Simulation summary

## Y12Zn6Sn in #204
DFT-r2SCAN results
V_zz(Sn): 0.00 ×10²¹ V/m²

## Sc2Ag2In in P4/mbm
DFT-r2SCAN results
V_zz(In): 9.84 ×10²¹ V/m²
(V_xx − V_yy)/V_zz at the In site: 0.00
magnitude of the In quadrupole coupling constant: 184 MHz
position of the highest-frequency peak in the indium NQR spectrum: 30.6 MHz

## Zr2V2Ru in #139
DFT-r2SCAN results
V_zz(Zr): -2.81 ×10²¹ V/m²
(V_xx − V_yy)/V_zz at the Zr site: 0.46
magnitude of the Zr quadrupole coupling constant: 12.0 MHz
position of the highest-frequency peak in the zirconium NQR spectrum: 3.46 MHz
V_zz(V): 2.60 ×10²¹ V/m²
(V_xx − V_yy)/V_zz at the V site: 0.14

## Cs3Pb2Cl4F3 in #44
r²SCAN+rVV10 results
V_zz(Pb): 4.56 ×10²¹ V/m²
(V_xx − V_yy)/V_zz at the Pb site: 0.00

## C14H18MgO in C2/c
r²SCAN+rVV10 results
V_zz(Mg): 1.20 ×10²¹ V/m²
(V_xx − V_yy)/V_zz at the Mg site: 0.70
magnitude of the Mg quadrupole coupling constant: 5.80 MHz
position of the highest-frequency peak in the magnesium NQR spectrum: 1.61 MHz
V_zz(O): -19.7 ×10²¹ V/m²
(V_xx − V_yy)/V_zz at the O site: 0.77

## BaMg3In9 in C2/m
DFT-r2SCAN results
V_zz(Ba): 1.22 ×10²¹ V/m²
(V_xx − V_yy)/V_zz at the Ba site: 0.43
magnitude of the Ba quadrupole coupling constant: 6.94 MHz
position of the highest-frequency peak in the barium NQR spectrum: 3.58 MHz

## BaPdZn2Ga in #123
DFT-r2SCAN results
V_zz(Ba): 0.14 ×10²¹ V/m²
(V_xx − V_yy)/V_zz at the Ba site: 0.00
magnitude of the Ba quadrupole coupling constant: 0.804 MHz
position of the highest-frequency peak in the barium NQR spectrum: 0.402 MHz
V_zz(Pd): 0.91 ×10²¹ V/m²
(V_xx − V_yy)/V_zz at the Pd site: 0.00

## Ba7BrClF12 in P-6
DFT-r2SCAN results
V_zz(Br): 1.39 ×10²¹ V/m²
(V_xx − V_yy)/V_zz at the Br site: 0.00
magnitude of the Br quadrupole coupling constant: 10.4 MHz
position of the highest-frequency peak in the bromine NQR spectrum: 5.18 MHz
V_zz(Cl): 0.71 ×10²¹ V/m²
(V_xx − V_yy)/V_zz at the Cl site: 0.00